Ag$_4$AlGaY$_6$ [No. 139] / r2SCAN meta-GGA / conventional cell volume 566.8 Å³ / number of formula units Z 2 / volume per atom 23.62 Å³
BGeNi$_4$ [No. 11] / r2SCAN meta-GGA / unit-cell volume 124.1 Å³ / number of formula units Z 2
O$_4$Pb$_3$Sn [No. 6] / DFT-LDA / cell volume V 140.1 Å³ / number of formula units Z 1
TlNdS2 [R-3m] / r²SCAN+rVV10 / conventional cell volume (hexagonal axes, 12 atoms) 331.6 Å³ / volume per atom 27.63 Å³
Al$_3$Fe$_{10}$Pt$_{17}$ [No. 2] / r2SCAN meta-GGA / unit cell volume 427.8 Å³ / number of atoms in the cell 30
As$_4$In$_6$PSb [No. 156] / MS1 / cell volume V 352.0 Å³ / number of formula units Z 1
GaNi$_2$PtSc$_4$ [No. 166] / HSEsol / unit cell volume (hexagonal axes, Z = 3) 398.2 Å³
IrTa$_4$ [No. 87] / HSEsol / volume of the unit cell (10 atoms) 167.2 Å³ / volume per atom 16.72 Å³
Cu$_2$LiNbS$_4$ [No. 82] / r2SCAN meta-GGA / unit cell volume (Z = 2) 349.3 Å³ / volume per atom 21.83 Å³
Ag$_4$CaMg$_2$Sr$_5$ [No. 139] / HISS / volume of the unit cell 783.0 Å³ / number of formula units Z 2
MoW$_5$ [No. 123] / MACE-MPA-0 (machine-learned potential) / volume of the unit cell (Z = 1) 95.70 Å³
OPYZn [No. 186] / r2SCAN meta-GGA / cell volume (Z = 4) 264.5 Å³
GeMo$_2$Si$_3$ [No. 99] / r²SCAN+SOC / unit cell volume 82.64 Å³ / number of formula units Z 1
BiCaIS$_2$ [No. 12] / HSE06 hybrid DFT / volume of the conventional unit cell 589.4 Å³ / number of formula units Z 4
ZrHf3Si4 [Pmm2] / PET-OMat-S (machine-learned potential) (remark: doubtful: it relaxed to a cell whose proportions differ from the given one's by over 8%) / unit cell volume 143.3 Å³ / number of atoms in the cell 8 / volume per atom 17.91 Å³
Y4Ti4SiGe3 [I4mm] / MACE-MPA-0 (machine-learned potential) / cell volume V (24 atoms) 497.8 Å³